DFT results

M23C6-type Mo2Cr21C6 by r2SCAN meta-GGA → density 7.33 g/cm³
cubic LiZnSb by r2SCAN meta-GGA → density 5.05 g/cm³, energy above competing phases 10 meV/atom, cohesive energy 2.31 eV/atom [experiment: LiZnSb (GaGeLi type, P63mc): density = 5.222 g/cm³]
amorphous B0.58Si0.18Y0.18Zn0.06Ox by r2SCAN+rVV10 (remark: a learned potential made the glass) → density 3.041 g/cm³, Young's modulus 62.4 GPa, mean coordination of the cations 4.06, mean bond length 1.760 Å, formation energy -2.84 eV/atom
Sr2ZnAsN [P21/m, No. 11] by r2SCAN meta-GGA → density 4.84 g/cm³, energy above competing phases -58 meV/atom, cohesive energy 3.54 eV/atom
lithium silver antimonide LiAg2Sb [I4/mmm, No. 139] by DFT (PBEsol) → density 7.91 g/cm³, energy above competing phases 14 meV/atom, states at Fermi level 0.22 per eV per atom
titanium tungsten oxide Ti2WO7 [C2/m, No. 12] by r2SCAN+U → density 5.12 g/cm³
amorphous Ge0.48Se0.27Te0.25 by r2SCAN+rVV10 (remark: a learned potential made the glass) → density 5.164 g/cm³, Young's modulus 28.595 GPa, mean coordination 2.953, mean bond length 2.606 Å, formation energy -0.034 eV/atom
GaSnSb [P63/mmc] by r2SCAN+rVV10 → density 5.56 g/cm³, energy above competing phases 77 meV/atom, cohesive energy 3.16 eV/atom, states at Fermi level 0.01 per eV per atom
amorphous La0.45Si0.39Al0.16Ox by a learned potential → density 4.416 g/cm³, number density 68.333 atoms/nm³, mean coordination of the cations 5.461
Mo3Se4TeS [Cm, No. 8] by r2SCAN+rVV10 → density 6.531 g/cm³, mean distance to the nearest neighbour 2.462 Å, lattice constant a 5.823 Å, lattice constant b 10.44 Å, lattice constant c 6.388 Å, β of the conventional cell 90.06 °
FeCrTeO6 [P42nm, No. 102] by r2SCAN+rVV10 → density 5.82 g/cm³, energy above competing phases 1 meV/atom, cohesive energy 4.86 eV/atom
cesium lanthanum sulfide Cs2LaS2 [R-3m, No. 166] by vdW-DF3-opt2 → density 3.81 g/cm³, energy above competing phases 32 meV/atom, states at Fermi level 0.51 per eV per atom